r²SCAN gives Ca<sub>2</sub>Ir<sub>2</sub>Ga intermetallic [Immm] a unit cell volume (10 atoms) of 203.9 Å³.

HISS gives Cs<sub>2</sub>VI<sub>3</sub>F [Immm] a unit cell volume (Z = 2) of 520.7 Å³ and a volume per atom of 37.19 Å³.

r2SCAN+rVV10 predicts that Li<sub>3</sub>Pb<sub>2</sub>Cl<sub>7</sub> (lithium lead chloride) [Cmc2<sub>1</sub>] has a cell volume V of 1155 Å³ and a number of formula units Z of 4.

r²SCAN gives NiPd<sub>7</sub>Cu<sub>4</sub> intermetallic [P-1] a unit cell volume of 163.3 Å³ and a number of atoms in the cell of 12.

BEEF-vdW predicts that Ba<sub>2</sub>CoOsO<sub>6</sub> (barium cobalt osmium oxide) [Fm-3m] (remark: not the ground state) has a cell volume of 540.0 Å³, a number of atoms in the cell of 40 and a volume per atom of 13.50 Å³.

TPSS gives Ga<sub>2</sub>AlPAs<sub>2</sub> [I-4m2] a cell volume V (Z = 2) of 267.9 Å³ and a volume per atom of 22.33 Å³.

r2SCAN+D3(BJ) gives bcc phosphorus a unit cell volume of 27.85 Å³ and a number of atoms in the cell of 2.

SCAN predicts that AlSb (aluminum antimonide) has a cell volume V (8 atoms) of 235.2 Å³.

r²SCAN predicts that Sc<sub>3</sub>InO<sub>6</sub> (scandium indium oxide) [Ibca] has a unit cell volume of 977.6 Å³ and a number of formula units Z of 8.

HSE06 gives trigonal barium disilicide a cell volume V of 76.09 Å³ and a number of atoms in the cell of 3.

LDA predicts that ZrHf<sub>2</sub>B<sub>6</sub> (zirconium hafnium boride) [P6/mmm] has a unit cell volume of 87.02 Å³ and a number of formula units Z of 1.

r2SCAN+rVV10 predicts that α-germanium selenide [Pnma] has a cell volume of 189.4 Å³ and a number of formula units Z of 4.